orthorhombic Sr$_6$Rh$_2$Sn [Immm, No. 71] | r2SCAN | density of states at the Fermi energy: 0.32 per eV per atom
chalcopyrite CdSiAs$_2$ [I$\bar{4}$2d, No. 122], Bi$_\text{Cd}$ defect, 1 of 8 replaced | PBEsol+D3 (remark: doubtful: it includes the strain energy of another functional's geometry) | ΔE$_{sub}$: 2.01 eV
KTi4O8 [I4/m] | r2SCAN | bulk modulus B$_0$: 148 GPa
orthorhombic HfTi$_2$Sn [Pmmm, No. 47] | PET-MAD-S 1.6 (machine-learned potential) | lowest zone-center optical phonon frequency (negative if imaginary): 98.10 cm⁻¹
SnGeTe2 [R3m] | r2SCAN+rVV10 | maximum directional lattice thermal conductivity at 300 K from the Boltzmann transport equation with r2SCAN: 4.61 W/m·K
orthorhombic SrCa$_2$Ir [Cmcm, No. 63] | r2SCAN | density of electronic states g(E) within roughly 0.4 eV on either side of the Fermi level: 0.504 states/eV per atom
orthorhombic K$_2$LaCl$_5$ [Pnma, No. 62] | r2SCAN+rVV10 | average Bader volume of K: 20.3 Å^3 | average Bader volume of La: 20.2 Å^3 | average Bader volume of Cl: 31.7 Å^3
orthorhombic RaCaMgP$_2$ [Cmc2$_1$, No. 36] | r2SCAN+rVV10 | effective mass of electrons along the crystallographic a axis: 0.20 m₀ | electron effective mass along [001]: 0.67 m₀ | electron effective mass m$_e$* along the b direction: 0.92 m₀